At the r2SCAN+U level, F4FeNa (P2_1/c, monoclinic) shows a conventional cell volume of 307.2 Å³ and a number of atoms in the cell of 24.

At the GGA-PBE level, C3NbTa2 (I4/mmm, tetragonal) shows a unit cell volume (12 atoms) of 134.9 Å³.